[PBEsol+DMFT] CV2 in P-3m1, +2% equibiaxial strain in (11-20): γ = 3.258 mJ/(mol K²); vs measured: unstrained VC0.5 (alloy, orthorhombic, Pbcn): Sommerfeld coefficient = 2.27 mJ/(mol K²)
[PBEsol+DMFT] ZrNbAl4 in F-43m, +0.5% equibiaxial strain in (001): γ = 5.310 mJ/(mol K²)
[r²SCAN] AuO in C2/c: vibrational entropy at 50 K = 8.0 J/(mol K), vibrational entropy at 100 K = 20.0 J/(mol K), vibrational entropy at 200 K = 39.0 J/(mol K), vibrational entropy at 298 K = 53.6 J/(mol K), vibrational entropy at 600 K = 84.4 J/(mol K), vibrational entropy at 1000 K = 108.8 J/(mol K)
[r²SCAN] Mg4NF5 in C2/m: vibrational entropy at 50 K = 7 J/(mol K), vibrational entropy at 100 K = 37 J/(mol K), vibrational entropy at 200 K = 118 J/(mol K), vibrational entropy at 298 K = 190 J/(mol K), vibrational entropy at 600 K = 344 J/(mol K), vibrational entropy at 1000 K = 467 J/(mol K)
[harmonic phonons (r²SCAN, with PBEsol+U's Born charges)] ErMn2H6 in F-43m, element: Mn: ω_upper/ω_lower of the lowest phonon gap (r2SCAN, 1 if none) = 1.44, r2SCAN ZPE = 142.7 meV atom⁻¹, lattice vibrational entropy (r2SCAN, T = 298 K) = 126.9 J/(mol K), constant-volume heat capacity at 298 K (r2SCAN, harmonic approximation) = 112.5 J/(mol K), manganese phonon band centre ω_av (r2SCAN) = 206 cm-1, mean force constant of Mn (r2SCAN) = 265 N/m
[r²SCAN] Cu4Zn3Ga2 in R-3m: energy above the convex hull = 23 meV atom⁻¹, cohesive energy = 2.95 eV atom⁻¹, density of states at the Fermi energy = 0.25 per eV per atom, γ_band = 5.31 mJ/(mol K²), calculated density = 7.99 g cm⁻³
[PBEsol+DMFT] In3Ag2Co2Sb3 in P3m1: γ = 15.29 mJ/(mol K²)
[r²SCAN+rVV10] Ca3PtSn3Bi2 in P-62m: energy above the convex hull = 71 meV atom⁻¹, cohesive energy = 3.84 eV atom⁻¹, density of states at the Fermi energy = 0.40 per eV per atom, γ_band = 8.55 mJ/(mol K²), calculated density = 7.32 g cm⁻³, energy of formation including the spin-orbit interaction = -0.693 eV atom⁻¹
[PBEsol+DMFT] Hf2Ti2AsSb in I4mm: γ = 9.414 mJ/(mol K²)
[r²SCAN+rVV10] CaInSb in I4/mmm: energy above the convex hull = 112 meV atom⁻¹, cohesive energy = 3.23 eV atom⁻¹, density of states at the Fermi energy = 0.63 per eV per atom, γ_band = 4.44 mJ/(mol K²), calculated density = 5.40 g cm⁻³, energy of formation including the spin-orbit interaction = -0.680 eV atom⁻¹
[r²SCAN] Pt2InBi in P-6m2: energy above the convex hull = 10 meV atom⁻¹, cohesive energy = 4.47 eV atom⁻¹, density of states at the Fermi energy = 0.40 per eV per atom, γ_band = 3.80 mJ/(mol K²), calculated density = 13.75 g cm⁻³, energy of formation including the spin-orbit interaction = -0.374 eV atom⁻¹
[PBEsol+DMFT] FeSn4(101) surface in P4/mcc, 4.2-Å-thick slab: γ = 42.955 mJ/(mol K²)